When tetragonal copper gallium diselenide (I-42m) is calculated with r2SCAN+D4, the volume of the conventional unit cell is 372.4 Å³ and the number of formula units Z is 4.
We ran PBE on cubic potassium zinc fluoride and found that its volume of the conventional unit cell is 70.30 Å³ and its number of atoms in the cell is 5.
We ran r2SCAN on rhombohedral Ta3B2C2 (R-3m) and found that its volume of the conventional unit cell (hexagonal axes) is 215.0 Å³ and its number of atoms in the cell is 21.
We ran r2SCAN+rVV10 on CsCl-type TlI (Pm-3m) and found that its volume of the conventional unit cell (Z = 1) is 73.34 Å³.
We ran rVV10 on Hf3Si2 (P4/mbm) and found that its volume of the conventional unit cell is 182.7 Å³ and its number of formula units Z is 2.
When rhombohedral Pb2CGe (R3m) is calculated with PBE, the volume of the conventional unit cell (hexagonal axes, Z = 3) is 269.6 Å³.
When rhombohedral SmSF (R-3m) is calculated with SevenNet-0 (machine-learned potential), the volume of the conventional unit cell (hexagonal axes, 18 atoms) is 370.8 Å³ and the volume per atom is 20.60 Å³.
We ran MACE-MPA-0 (machine-learned potential) on rhombohedral BaLaPSe (R3m) and found that its volume of the conventional unit cell (hexagonal axes, Z = 3) is 387.4 Å³.